Computed values

rev-vdW-DF2 predicts that BaAg2Si2 (space group I4/mmm) has a cell volume (10 atoms) of 219.2 Å³.
PET-OMAD-S (machine-learned potential) gives PbZn2PAs (space group P4mm) a unit cell volume of 114.5 Å³ and a number of formula units Z of 1.
MACE-MPA-0 (machine-learned potential) gives YScGe2 (space group Amm2) a volume of the unit cell (Z = 2) of 170.2 Å³ and a volume per atom of 21.28 Å³.
MACE-MPA-0+D3(BJ) (machine-learned potential) gives Hf2S3Se (space group Cm) a cell volume V of 265.8 Å³ and a number of formula units Z of 2.
GGA-PBEsol predicts that V4AuAlSi2 (space group P-6m2) has a volume of the unit cell of 120.3 Å³ and a number of atoms in the cell of 8.
WC gives KLi2VSe4 (space group I-42m) a cell volume (Z = 2) of 400.2 Å³ and a volume per atom of 25.01 Å³.
r²SCAN gives MnNi9Sb2 (space group P4/mmm) a cell volume V (12 atoms) of 145.8 Å³.
GGA-PBEsol gives diamond (C) a unit-cell volume (8 atoms) of 44.78 Å³.
GGA-PBEsol gives NbPt (space group P4/nmm) a unit cell volume (Z = 2) of 65.77 Å³ and a volume per atom of 16.44 Å³.
MACE-MPA-0 (machine-learned potential) predicts that TiNbC2 (space group Pmm2) has a unit-cell volume (Z = 1) of 45.36 Å³.
r²SCAN gives TiNbSi2As2 (space group P4mm) a volume of the unit cell (Z = 1) of 95.58 Å³ and a volume per atom of 15.93 Å³.
GGA-PBEsol predicts that TeSeO6 (space group R-3) has a volume of the conventional unit cell (hexagonal axes, 24 atoms) of 254.4 Å³.
LDA gives LiIn3O2 (space group R-3m) a conventional cell volume (hexagonal axes) of 338.2 Å³ and a number of formula units Z of 3.
r²SCAN predicts that Ge2SSe (space group R-3m) has a unit cell volume (hexagonal axes) of 250.1 Å³, a number of formula units Z of 3 and a volume per atom of 20.84 Å³.
SG4 predicts that NbPd5Zn (space group P4/mmm) has a cell volume V (Z = 1) of 107.4 Å³.
PET-OMat-S (machine-learned potential) predicts that Ga2Al2P3N (space group R3m) has a cell volume (hexagonal axes, 24 atoms) of 436.6 Å³.
r²SCAN predicts that Ti5In2Bi (space group I4/mmm) has a unit cell volume of 300.2 Å³ and a number of formula units Z of 2.
PET-OMat-S (machine-learned potential) gives CrCoSb4 (space group P2/m) a unit cell volume of 128.1 Å³, a number of atoms in the cell of 6 and a volume per atom of 21.35 Å³.
r²SCAN+rVV10 predicts that LaAl2PBr6 (space group Ccce) has a volume of the conventional unit cell of 2702 Å³ and a number of atoms in the cell of 80.
LDA gives AlAsO4 (space group Cmmm) a conventional cell volume (12 atoms) of 104.8 Å³ and a volume per atom of 8.736 Å³.
r²SCAN predicts that Sr2Mn2CuP2N (space group Immm) has a unit cell volume (16 atoms) of 297.1 Å³ and a volume per atom of 18.57 Å³.
GGA-PBEsol predicts that LaYTaNbO8 (space group C2) has a unit-cell volume (Z = 2) of 307.1 Å³.
r²SCAN gives AgZn5C3 (space group P1) a unit cell volume of 971.3 Å³, a number of formula units Z of 8 and a volume per atom of 13.49 Å³.
r²SCAN predicts that monoclinic Cu2GeS3 (space group Cc) has a cell volume V of 438.5 Å³, a number of formula units Z of 4 and a volume per atom of 18.27 Å³.
GGA-PBEsol gives L12 Pt3Zn a volume of the unit cell of 58.20 Å³ and a number of formula units Z of 1.
rVV10 gives C12H6S6 (space group C2/c) a conventional cell volume of 1321 Å³ and a number of formula units Z of 4.
GGA-PBEsol gives NiCu4Al2 (space group R-3m) a cell volume V (hexagonal axes) of 248.8 Å³, a number of formula units Z of 3 and a volume per atom of 11.85 Å³.
r²SCAN gives ScMnFe2C (space group P4/mmm) (remark: doubtful) a unit cell volume of 64.27 Å³ and a number of formula units Z of 1.
PET-MAD-S 1.6 (machine-learned potential) gives Nb2SiN (space group P4/mmm) a cell volume (4 atoms) of 55.48 Å³.
r²SCAN predicts that Sc2Hf4Ta2C7 (space group R-3m) has a unit cell volume (hexagonal axes, Z = 3) of 582.3 Å³ and a volume per atom of 12.94 Å³.
r²SCAN predicts that NaIrTl2H6 (space group P-3m1) has a cell volume V (Z = 1) of 146.4 Å³.
PET-OMAD-S (machine-learned potential) predicts that Sn4SSe3 (space group P4/mmm) has a cell volume V (8 atoms) of 205.3 Å³ and a volume per atom of 25.66 Å³.